{"compound": "bismuth indium telluride BiInTe", "space_group": "Pnma", "method": "HSE06 with spin–orbit coupling", "intrinsic c-axis thermopower at 300 K [μV/K]": -475, "intrinsic c-axis thermopower at 600 K [μV/K]": -191, "intrinsic c-axis thermopower at 900 K [μV/K]": -142}
{"compound": "Na3AlF6", "space_group": "P21/c", "lab value": "formation enthalpy -3297 kJ/mol (cryolite, monoclinic, 298 K)", "method": "PET-MAD (a learned potential that was trained on r2SCAN), at its own relaxed structure and not DFT's", "E_f [eV per atom]": -3.42}
{"compound": "intermetallic BaCu2Ga", "space_group": "P6_3/mmc", "method": "DFT (r2SCAN)", "size of the Cu NMR quadrupolar coupling C_Q [MHz]": 33.6, "highest Cu NQR frequency [MHz]": 16.8, "main component V_zz of the EFG tensor at Ga [×10²¹ V/m²]": 8.27, "asymmetry parameter η of the Ga EFG tensor": 0.00, "size of the Ga NMR quadrupolar coupling C_Q [MHz]": 34.2, "highest Ga NQR frequency [MHz]": 17.1}
{"compound": "intermetallic Ca3LaMg8", "space_group": "R3m", "method": "DFT (r2SCAN)", "ω_p [eV]": 3.2, "⟨v_F²⟩^(1/2) [×10⁶ m/s]": 0.42, "logarithmic average phonon frequency ω_log [meV]": 15, "ħω̄_2 [meV]": 18, "λ⟨(ħω)²⟩ [meV²]": 91, "median phonon energy weighted by α²F(ω)/ω [meV]": 17}
{"compound": "Mg2Sb3As", "space_group": "C2", "method": "SevenNet-0 (machine-learned potential)", "average volume per atom [Å³ per atom]": 29.5}
{"compound": "SrV2O6 (strontium metavanadate)", "space_group": "C222", "system": "positive charge carriers (holes)", "method": "HSE06 with spin–orbit coupling", "remark": "The holes are so heavy that they may hop rather than move in bands, which the calculation assumes", "Seebeck coefficient (1e+18 cm⁻³ doping, 600 K) [μV/K]": 772, "Seebeck coefficient (1e+19 cm⁻³ doping, 600 K) [μV/K]": 574, "Seebeck coefficient (1e+20 cm⁻³ doping, 600 K) [μV/K]": 377, "Seebeck coefficient (1e+21 cm⁻³ doping, 600 K) [μV/K]": 186}
{"compound": "intermetallic SrCu9Au4", "space_group": "P-31m", "method": "DFT (r2SCAN)", "modulus of elasticity in shear [GPa]": 21, "elastic modulus [GPa]": 59}
{"compound": "hexagonal AlN(11-20) on a rhombohedral KDyS2(10-14) substrate", "method": "r2SCAN+rVV10", "work of interfacial separation [J m-2]": 0.87, "minimum distance across the interface d_min [Å]": 2.33, "interfacial dipole energy [eV]": 0.83}
{"compound": "CoTa2O6", "space_group": "P321", "method": "r2SCAN+U", "Curie–Weiss temperature [K]": -3.9}
{"compound": "PdCu2Ag", "space_group": "P4/mmm", "method": "DFT (LDA)", "Debye temperature from elastic constants [K]": 312.8}
{"compound": "intermetallic Ti2TaNi2Al5", "space_group": "P4/mbm", "method": "DFT (r2SCAN)", "ε″ (interband, 3 eV)": 12, "ε″ (interband, 5 eV)": 11}
{"compound": "Mo2C (dimolybdenum carbide)", "space_group": "Pnnm", "lab value": "Mo2C (hexagonal, P63/mmc): resistivity 71 μΩ cm", "method": "DFT (r2SCAN)", "ρ(300 K) [uOhm cm]": 22.0}